Simulation summary

DFT (r2SCAN) gives rhombohedral Ba$_6$Pd$_5$O$_{15}$ [R32] a volume of 15.3 Å³ per atom.
r2SCAN+rVV10 predicts that the (01$\bar{1}$8) surface plane of rhombohedral HfNb$_2$C$_2$ [R$\bar{3}$m] has a surface energy of 2.72 J/m².
DFT (r2SCAN) predicts that orthorhombic ErIrGe [Pnma] has an absorption of a small sphere in water (400 to 700 nm) of 12 μm²/μm³ and an absorption of a small sphere in water (700 to 1350 nm) of 5.3 μm²/μm³.
r2SCAN+rVV10 gives I4/mmm Ba2SnO4(001) on I-4 InPS4(100) a work of separation of 0.241 J/m², a shortest distance across of 2.94 Å and an interface dipole of -0.875 eV.
r2SCAN + spin-orbit coupling predicts that triclinic BaAu$_2$GeSeS$_3$ [P1] (remark: The undoped crystal's own electrons and holes change the coefficient by 10 μV/K or more up to 10¹⁸ per cm³ at 900 K, and the second set's often at heavier doping and lower temperature too. Those values hang on the gap, and on giving electrons and holes the same relaxation time. r2SCAN usually makes a gap too narrow. HSE06 gives these bands a gap of 1.44 eV) has a undoped Seebeck coefficient with scattering by density of states (600 K) of -364 μV/K and a undoped Seebeck coefficient with scattering by density of states (900 K) of -168 μV/K.
hybrid DFT (HSE06) predicts that triclinic K$_2$GeVF$_6$ [P$\bar{1}$] has a calculated least direct gap of 3.59 eV.
hybrid DFT (HSE06) gives hexagonal Cr$_3$Ge [P6$_3$/mmc] a density of states within about 0.2 eV of the Fermi level of 0.458 states/eV per atom.
DFT (r2SCAN) gives tetragonal ordered TiTa$_{0.5}$Nb$_{0.5}$ [P4/mmm] a calculated band gap with spin-orbit coupling of 0.00 eV.
hybrid DFT (HSE06) predicts that monoclinic Ba$_2$CmWO$_6$ [C2/m] has a calculated least direct gap of 0.80 eV.
HSE06+D3(BJ) predicts that 2H-VSe$_2$ [P6$_3$/mmc] has a calculated widest gap near the Fermi level of 0.414 eV, a calculated gap between filled and empty levels of 0.414 eV and a largest spin moment on one atom of 1.238 μB.
DFT (r2SCAN) predicts that tetragonal SrRh$_4$Si$_4$ [P4$_2$/nmc] has a mean interband ε2 from 800 to 2500 nm of 36.
DFT (r2SCAN) predicts that monoclinic Sr$_3$Al$_2$Si$_4$ [C2/m] has a sunlight absorbed by an opaque piece of 54 %, a daylight through a 10 nm film of 23 %, a width of hyperbolic range of 0.00 eV and a mean interband ε2 from 800 to 2500 nm of 9.5.